CuNi9O10 in P-1, (2-21) surface, ending in CuNi9O10 over CuNi9O10 by r²SCAN+U → surface energy 1.08 J/m²
(116) Ni3SmGe3 surface in I4/mmm, nonmagnetic calculation by r²SCAN → surface energy 1.12 J/m²
InGa3Al2N6 in P31m, (10-10) surface, 4.8 Å film by DFT-LDA (remark: doubtful: it includes the strain energy of another functional's geometry) → surface energy 2.31 J/m²
(11-20) Pd6ThCaB surface in R3m by r²SCAN → surface energy 1.39 J/m²